Computed values

## TaNb3Ga2B2 (space group Cm, No. 8)
HISS results
density of states within about 0.4 eV of the Fermi energy: 0.265 states/eV per atom
energy relative to the composition-weighted average of Ta2GaB and Nb2GaB in their R3m forms: 2.017 meV per atom

## MgHgS2 (space group I-42d, No. 122)
PET-OMat-S (machine-learned potential) results
Voigt–Reuss–Hill shear modulus: 17.90 GPa
polycrystalline Young's modulus (Hill): 48.22 GPa
elastic stiffness c11: 65.08 GPa
elastic stiffness c12: 45.60 GPa
elastic stiffness c13: 45.75 GPa
elastic stiffness c33: 68.13 GPa

## Mg3In(10-10) surface (space group P6_3/mmc, No. 194)
r2SCAN+rVV10 results
E_surf: 0.72 J m-2

## LiCd4Zn6InS12 (space group P2/m, No. 10)
r2SCAN+rVV10 results
incompressibility: 55 GPa

## Mn3FeCr2(PO4)6 (space group P1, No. 1)
r2SCAN+U results
Pugh's ratio B/G: 2.90
longitudinal wave velocity: 7.91 km s⁻¹
transverse elastic wave velocity vt: 3.84 km s⁻¹
Debye sound velocity vD: 4.32 km s⁻¹
θ_Debye: 566 K
κph,min: 1.7 W/m-K

## TlP2IO8 (space group C2/m, No. 12)
r2SCAN meta-GGA results
iodine 5p occupation number per atom: 2.1
I 5p-band center vs. VBM (occupied states): -7.89 eV
oxygen 2p occupation number per atom: 4.9
O 2p-band center vs. VBM (occupied states): -3.37 eV

## InSbO4 (space group P2_1/c, No. 14)
r2SCAN meta-GGA results
E above hull: 0.0 meV per atom
cohesive energy of the solid: 4.44 eV atom⁻¹
density: 6.81 g/cm³
ΔHf (incl. SOC): -1.715 eV atom⁻¹
experiment: InSbO4 (tetragonal, P42/mnm): density = 6.89 g/cm³ (calculated from lattice parameters)

## YAlN2 (space group P3m1)
MGGAC results
hole effective mass mh* harmonically averaged over directions: 1.881 m0

## CrMn2Ru3 (space group C2/c), 99Ru Mössbauer spectrum
r2SCAN meta-GGA results
site-averaged isomer shift δIS (rel. to Ru metal): 0.01 mm/s

## C8H12Cl4N4S2Zn (space group P-1)
r2SCAN+rVV10 results
main component Vzz of the EFG tensor at Zn: -0.89 ×10²¹ V/m²
η of the EFG at Zn: 0.33
absolute value of the nuclear quadrupole coupling constant of zinc: 2.62 MHz
highest nuclear quadrupole resonance frequency of zinc: 0.770 MHz

## cubic CaF2, defect pair of a H interstitial and an Y atom occupying a Ca lattice site (H_i–Y_Ca)
PBE0 results
remark: Y_Ca–H_i(+2) is lower with its parts further apart
pairing energy (Y_Ca¹⁺ + H_i¹⁺ ⇌ (Y_Ca-H_i)²⁺, positive means attraction): -0.60 eV

## Ni2FeAsO6 (space group R3)
r2SCAN+U results
u_rms,∥c(O, 298 K): 0.070 Å
O RMS displacement ⊥ c at 298 K: 0.065 Å

## TiC on O-terminated diamond(111)
r2SCAN meta-GGA results
interfacial energy: -2.97 J m-2

## TiNi4Al5 (space group P4/mmm, No. 123)
DFT (PBEsol) results
E_form: -0.63 eV atom⁻¹

## Ba6Bi2SbAt3 (space group C2/m, No. 12)
r2SCAN+rVV10 results
theoretical Eg^dir: 1.24 eV
theoretical band gap with SOC: 0.77 eV
theoretical spin-orbit-corrected direct band-gap energy: 0.94 eV

## As2O5(100) (P2_12_12_1) with a Cr(110) (Im-3m) overlayer
r2SCAN+rVV10 with HSE06 band edges results
remark: this method failed a lab check: a barrier's change between two metals on one substrate
Schottky barrier Φn: 0.08 eV
Schottky barrier Φp: 3.71 eV